At the DFT (r2SCAN) level, the (100) CuAs2O6 surface [C2/c] (terminated by O over O, As and O, from the bulk band edges) shows an E_vac − E_VBM of 8.09 eV.
At the hybrid DFT (HSE06) level, the (001) surface of Cu2InAlTe4 [I-4] (ending in half a plane of CuIn over 2 Te, from the bulk band edges) shows an E_vac − E_VBM of 4.90 eV.
At the DFT (r2SCAN) level, a (0001) slab of barium niobium vanadium oxide BaNb2V2O11 [R-3m] (terminated by half a plane of Ba over O, from the bulk band edges) shows an E_vac − E_VBM of 5.62 eV.
At the hybrid DFT (HSE06) level, a (110) slab of aluminum molybdenum oxide Al2MoO6 [P42/mnm] (terminated by O (out of 3 O) over 2 O (out of 3 O) and Al4Mo2O6, from the bulk band edges) shows an E_vac − E_VBM of 8.47 eV.
At the DFT (r2SCAN) level, a (010) slab of niobium palladium sulfide Nb2Pd3S8 [Pbam] (terminated by S over Pd and S, from the bulk band edges) shows an E_vac − E_VBM of 5.89 eV.
At the DFT (r2SCAN) level, a (201) slab of strontium zirconium fluoride SrZrF6 [Cmme] (terminated by 2 F over 2 F and 2 F, from the bulk band edges) shows an E_vac − E_VBM of 9.35 eV.
At the r²SCAN+rVV10 level, the (30-1) ordered MgTe0.5Se0.5 surface [Cm] (terminated by Mg over Mg2Te2Se2, from the bulk band edges) shows an E_vac − E_VBM of 6.03 eV.
At the hybrid DFT (HSE06) level, the (100) BaGeO3 surface [P212121] (terminated by Ge over Ba2O6, from the bulk band edges) shows an E_vac − E_VBM of 6.96 eV.
At the hybrid DFT (HSE06) level, the (001) BaVO3Cl surface [Pnma] (terminated by O over BaO2, from the bulk band edges) shows an E_vac − E_VBM of 7.78 eV.
According to hybrid DFT (HSE06), the (110) Ge2ON2 surface [Cmc21] (terminated by GeN over O, from the bulk band edges) has an E_vac − E_VBM of 7.91 eV.
According to DFT (r2SCAN), the (101) surface of Ag2ZnSnS4 [I-42m] (ending in S over Sn, from the bulk band edges) has an E_vac − E_VBM of 6.01 eV.
At the r²SCAN+rVV10 level, a (100) slab of cadmium beryllium telluride CdBeTe2 [Pmc21] (terminated by CdTe over BeTe, from the bulk band edges) shows an E_vac − E_VBM of 5.03 eV.
According to DFT (LDA), a (010) slab of sodium mercury selenide NaHgSe [C2/m] (8.0 Å thick layer) has an E_vac − E_VBM of 5.25 eV.
At the hybrid DFT (HSE06) level, the (001) C4H14CdCl4N2 surface [P21/c] (terminated by H (out of HCl) over Cl (out of HCl) and H, from the bulk band edges) shows an E_vac − E_VBM of 7.63 eV.
At the hybrid DFT (HSE06) level, the (001) γ-MnP4 surface (terminated by P over P and Mn, from the bulk band edges) shows an E_vac − E_VBM of 5.83 eV.
At the r²SCAN+U level, the (111) Cs3Co(NO2)6 surface [Fm-3] (terminated by half a plane of Cs over 3 O, from the bulk band edges) shows an E_vac − E_VBM of 5.43 eV.